formula	space group	functional	r²SCAN orientation-averaged coefficient of linear thermal expansion at 300 K [ppm/K]	average linear thermal expansion coefficient from 300 to 1000 K calculated with r2SCAN [ppm/K]	Grüneisen γ (300 K, r²SCAN)	thermal pressure coefficient αK_T at 300 K calculated with r²SCAN [MPa/K]
Ta2GaC MAX phase	P63/mmc	r²SCAN, quasi-harmonic to first order	6.8	7.66	1.71	4.22
B2 MnNi	-	r²SCAN, quasi-harmonic to first order	9.29	9.7	1.35	4.18